MnInO3 in P63cm, no. 185 by DFT (r2SCAN) → volume of the conventional unit cell 344.7 Å³, number of formula units Z 6
LaZnAl2Si in I4mm, no. 107 by DFT (PBEsol) → volume of the conventional unit cell 189.5 Å³, number of atoms in the cell 10